{"compound": "Cr2Mn3As3", "space_group": "I4/mmm", "system": "double counting: fixed, bands: r2scan, kelvin: 600", "method": "r2SCAN+DMFT at 600 K with a fixed double counting", "resistivity's change with a tenth of the assumed scattering rate [%]": 2, "paramagnet's power factor at 600 K by DMFT [μW/(cm K²)]": 0.5, "paramagnet's electronic thermal conductivity at 600 K by DMFT [W/(m K)]": 6.0}